We ran DFT-r2SCAN on RhAl₃ (space group Pm-3n) and found that its cell volume (Z = 2) is 115.6 Å³. When SrCaZnP₂ (space group Cmc2₁) is calculated with DFT-HSE06, the cell volume is 469.5 Å³, the number of atoms in the cell is 20 and the volume per atom is 23.48 Å³. We ran r²SCAN+D4 on C₆H₄ClNO (space group P2₁) and found that its cell volume (Z = 2) is 302.6 Å³ and its volume per atom is 11.64 Å³. When MnAl2O4 spinel (space group Fd-3m) is calculated with DFT-HSE06, the cell volume is 549.9 Å³ and the number of formula units Z is 8. When Sr₂IO₅ (space group C2) is calculated with DFT-r2SCAN, the cell volume is 293.6 Å³ and the number of atoms in the cell is 16. We ran DFT-PBEsol on Ti3SiS8 (space group C2/m) and found that its cell volume is 425.3 Å³ and its number of formula units Z is 2. We ran DFT-PBEsol on NbSb₄ (space group C2/c) and found that its cell volume (20 atoms) is 547.1 Å³. We ran r²SCAN+rVV10 on N4Te3 (space group Fm-3m) and found that its cell volume is 1152 Å³ and its number of formula units Z is 8.